Simulation summary

PbCu<sub>2</sub>GeO<sub>4</sub> (I222) | DFT (PBEsol) | volume of the conventional unit cell (Z = 2) 205.7 Å³ | volume per atom 12.86 Å³
HfTiAl (P6<sub>3</sub>/mmc) | HSE06 hybrid DFT | volume of the conventional unit cell 109.6 Å³ | number of atoms in the cell 6
GePb<sub>3</sub>C<sub>3</sub>Sn (Pmm2) | r2SCAN+rVV10 | volume of the conventional unit cell (8 atoms) 165.8 Å³ | volume per atom 20.73 Å³
ScIn<sub>2</sub>AlO<sub>6</sub> (C2/m) | r2SCAN meta-GGA | volume of the conventional unit cell 221.5 Å³ | number of atoms in the cell 20
BaIrGaO<sub>6</sub> (P312) | DFT (PBEsol) | volume of the conventional unit cell 131.5 Å³ | number of atoms in the cell 9
Ru<sub>2</sub>TiMoSi<sub>4</sub> (Pm) | DFT (PBEsol) | volume of the conventional unit cell (8 atoms) 108.2 Å³
CaYAuAg (F-43m) | TPSS | volume of the conventional unit cell (16 atoms) 374.7 Å³ | volume per atom 23.42 Å³
RbCsMgCl4 (I4mm) | optB88-vdW | volume of the conventional unit cell 428.3 Å³ | number of atoms in the cell 14
Ti2AlSb (Pmmm) | PET-OMat-S (machine-learned potential) | volume of the conventional unit cell 71.37 Å³ | number of formula units Z 1
Tl<sub>3</sub>Al<sub>3</sub>Se<sub>5</sub>Te (Cm) | r2SCAN+D3(BJ) | volume of the conventional unit cell (24 atoms) 691.6 Å³
W2S3Te (P2/m) | HSE06+D3 | volume of the conventional unit cell 235.9 Å³ | number of atoms in the cell 12 | volume per atom 19.66 Å³
Sc<sub>2</sub>Cu<sub>2</sub>In (P4/mbm) | DFT-LDA | volume of the conventional unit cell (10 atoms) 167.2 Å³
Ga2S2Te (I41md) | DFT-LDA | volume of the conventional unit cell (Z = 4) 486.6 Å³
CoPd<sub>2</sub>Ni<sub>6</sub> (C2/m) | EAM (force field) | volume of the conventional unit cell 214.6 Å³ | number of atoms in the cell 18 | volume per atom 11.92 Å³
Mn<sub>2</sub>CoZn (P4/mmm) | r2SCAN meta-GGA | volume of the conventional unit cell (Z = 1) 52.24 Å³ | volume per atom 13.06 Å³
Föppl-structure Li<sub>2</sub>O<sub>2</sub> | HSE06 hybrid DFT | volume of the conventional unit cell 64.00 Å³ | number of atoms in the cell 8
Pt<sub>2</sub>Ni (P-3m1) | r2SCAN+rVV10 | volume of the conventional unit cell 41.90 Å³ | number of formula units Z 1
Zr<sub>3</sub>TeSe<sub>5</sub> (P31m) | HSE06+D3(BJ) | volume of the conventional unit cell (9 atoms) 221.9 Å³ | volume per atom 24.66 Å³
RhAl<sub>2</sub> (Fm-3m) | mBEEF | volume of the conventional unit cell (12 atoms) 195.4 Å³
BiSbTeSe<sub>2</sub> (R3m) | optB86b-vdW | volume of the conventional unit cell (hexagonal axes) 447.6 Å³ | number of atoms in the cell 15 | volume per atom 29.84 Å³
MgB2SiO6 (R-3) | DFT (PBEsol) | volume of the conventional unit cell (hexagonal axes) 246.8 Å³ | number of formula units Z 3
CaCr<sub>2</sub>Se<sub>4</sub> (P2/m) | r2SCAN meta-GGA | volume of the conventional unit cell 160.2 Å³ | number of atoms in the cell 7
Be<sub>2</sub>Cd<sub>4</sub>ZnHgSe<sub>8</sub> (Cm) | PW91 | volume of the conventional unit cell (32 atoms) 822.0 Å³
PtAu<sub>2</sub>CrO<sub>6</sub> (P2/m) | r2SCAN+U | volume of the conventional unit cell 116.8 Å³ | number of formula units Z 1